AlGeO3 in P-31m, H_{i} center, in the growth that favours it most | r2SCAN with HSE06 band edges | E_f(q = +1, E_F = E_VBM) -1.19 eV | E_f(q = -1, E_F = E_VBM) 6.00 eV
cubic antiperovskite K3OI, K_{i} center, in the growth that favours it most | r2SCAN+rVV10 with HSE06 band edges | E_f(q = 0, E_F = E_VBM) 2.09 eV
K6Si2O7 in P21/c, F_{O} center, site 4e at 0.01 0.21 0.43, in the growth that favours it most | r2SCAN with HSE06 band edges | E_f(q = +1, E_F = E_VBM) -2.33 eV | E_f(q = -1, E_F = E_VBM) 6.30 eV
B2CS in I-42d, F on S's site, in the growth that favours it most | r2SCAN with HSE06 band edges | E_f(q = +1, E_F = E_VBM) 1.07 eV | E_f(q = 0, E_F = E_VBM) 2.83 eV
Hf3SnO8 in P2, Sb_{Sn} center, in the growth that favours it most | r2SCAN with HSE06 band edges | E_f(q = +1, E_F = E_VBM) -3.29 eV | E_f(q = -1, E_F = E_VBM) 4.43 eV
β-Mg2P2O7 in C2/m, Cu on Mg's site, in the growth that favours it most | r2SCAN with HSE06 band edges | E_f(q = 0, E_F = E_VBM) 0.31 eV | E_f(q = -1, E_F = E_VBM) 4.38 eV
Ti3O3N2 in Cmcm, Va_{Ti} center, site 4c at 0 0.2 0.25, in equilibrium with the phases into which the crystal would decompose | r2SCAN with HSE06 band edges (remark: further charges may be stable) | E_f(q = +2, E_F = E_VBM) 0.89 eV | E_f(q = +1, E_F = E_VBM) 2.69 eV | E_f(q = 0, E_F = E_VBM) 4.28 eV | E_f(q = -1, E_F = E_VBM) 6.40 eV | E_f(q = -4, E_F = E_VBM) 11.12 eV
KAg5S3 in P-62c, Cd_{Ag} center, site 6h at 0.36 0.36 0.25, in the growth that favours it most | r2SCAN with HSE06 band edges | E_f(q = +1, E_F = E_VBM) -0.16 eV | E_f(q = 0, E_F = E_VBM) 1.02 eV
Sr4Cu2O7 in P21/c, Cu on Sr's site, site 4e at 0.29 0.22 0.21, in equilibrium with the phases into which the crystal would decompose | r2SCAN with HSE06 band edges | E_f(q = 0, E_F = E_VBM) 1.83 eV
IrSbTe in P213, Br_{Te} center, in the growth that favours it most | r2SCAN with HSE06 band edges (remark: further charges may be stable) | E_f(q = +1, E_F = E_VBM) 0.61 eV | E_f(q = 0, E_F = E_VBM) 1.84 eV
MgBe2Te3 in Cc, Li_{Mg} center, in the growth that favours it most | r2SCAN+rVV10 with HSE06 band edges | E_f(q = 0, E_F = E_VBM) 1.10 eV | E_f(q = -1, E_F = E_VBM) 1.19 eV
SrLaGaO4 (strontium lanthanum gallate) in I4mm, Va_{Ga} center, in the growth that favours it most | r2SCAN with HSE06 band edges | E_f(q = +3, E_F = E_VBM) 2.04 eV | E_f(q = +1, E_F = E_VBM) 3.24 eV | E_f(q = -1, E_F = E_VBM) 6.09 eV | E_f(q = -2, E_F = E_VBM) 7.10 eV | E_f(q = -3, E_F = E_VBM) 9.01 eV